rock-salt scandium monoselenide by PBEsol → 300 K nanowire resistivity for a square cross section 8 nm on a side 47.5 μΩ-cm